Calculated properties

DFT (LDA) run on hexagonal YFeO3 [P6_3/mmc], +4.5% equibiaxial strain in (0001), other strain components zero (remark: not the ground state) finished: DOS near EF (about ±0.2 eV) = 0.843 states/eV per atom, spin polarization near EF = -47.78 %, largest local spin magnetic moment μ_spin = 3.056 μ_B
PET-OMAD-S (machine-learned potential) run on rock salt TlCl finished: Voigt–Reuss–Hill shear modulus = 6.09 GPa, isotropic Young's modulus in the Voigt–Reuss–Hill (VRH) scheme = 16.77 GPa, elastic modulus C11 = 49.89 GPa, elastic modulus C12 = 9.02 GPa, elastic modulus C44 = 1.85 GPa, ν_VRH = 0.377; vs experiment: TlCl (CsCl type, Pm-3m): Poisson's ratio = 0.33 (300 K, Hill average from single-crystal constants, ultrasonic pulse); TlCl (Pm-3m): shear modulus = 9 GPa, Young's modulus = 25 GPa